Calculated properties

crystal & space group & theory & result \\
\hline
YPd2Zn3 & P6/mmm & DFT-r2SCAN & unit cell volume (Z = 1) 101.6 Å³ \\
Mg6 S1 Se1 Te4 & Cm & DFT-r2SCAN & unit cell volume 570.9 Å³; number of atoms in the cell 24 \\